{"compound": "tetragonal CoNi3 intermetallic", "space_group": "I4/mmm", "method": "DFT-LDA", "total magnetic moment per formula unit [μB]": 3.37}
{"compound": "tetragonal nickel hexafluorosilicate", "space_group": "P4/mmm", "method": "LDA+U", "remark": "another spin order may be lower", "total magnetic moment per formula unit [μB]": 2.0}
{"compound": "cubic MgZrCo4 intermetallic", "space_group": "F-43m", "method": "HLE17", "total magnetic moment per formula unit [μB]": 3.99}
{"compound": "cubic indium nitride", "method": "r2SCAN meta-GGA", "total magnetic moment per formula unit [μB]": 0.00}
{"compound": "rhombohedral silver chromium diselenide", "space_group": "R3m", "method": "DFT (PBE)", "total magnetic moment per formula unit [μB]": 0.00}
{"compound": "tetragonal Sc3Ir2Au2 intermetallic", "space_group": "I4/mmm", "method": "r2SCAN meta-GGA", "remark": "the magnetic order is undecided", "total magnetic moment per formula unit [μB]": 0.27}
{"compound": "rhombohedral Nb2BS2", "space_group": "R-3m", "method": "DFT (PBE)", "total magnetic moment per formula unit [μB]": 0.00}
{"compound": "trigonal CoZnOS", "space_group": "P3m1", "method": "DFT (PBEsol)", "remark": "another spin order may be lower", "total magnetic moment per formula unit [μB]": 2.98}
{"compound": "rhombohedral scandium rhodium oxide ScRhO3", "space_group": "R3c", "method": "r²SCAN+rVV10", "total magnetic moment per formula unit [μB]": 0.00}
{"compound": "orthorhombic cesium rubidium bismuth fluoride CsRb2BiF6", "space_group": "Pmmm", "method": "HSE06 hybrid DFT", "total magnetic moment per formula unit [μB]": 0.00}
{"compound": "orthorhombic gallium aluminum arsenide GaAl3As4", "space_group": "Pmn21", "method": "HSE06 hybrid DFT", "total magnetic moment per formula unit [μB]": 0.00}
{"compound": "monoclinic calcium manganese iridium oxide Ca2MnIrO6", "space_group": "C2/m", "method": "r²SCAN+U", "total magnetic moment per formula unit [μB]": 2.0}
{"compound": "tetragonal Mg4FeRh5 intermetallic", "space_group": "P4/mmm", "method": "r2SCAN meta-GGA", "total magnetic moment per formula unit [μB]": 4.62}
{"compound": "rhombohedral NH4PbF3", "space_group": "R3c", "method": "optB86b-vdW", "total magnetic moment per formula unit [μB]": 0.00}
{"compound": "monoclinic Li4MnFe3As4O16", "space_group": "Pm", "method": "r2SCAN meta-GGA", "remark": "not the ground state", "total magnetic moment per formula unit [μB]": 17.00}
{"compound": "tetragonal Rb2MnI5Br", "space_group": "I4mm", "method": "HSE06 hybrid DFT", "remark": "another spin order may be lower", "total magnetic moment per formula unit [μB]": 3.00}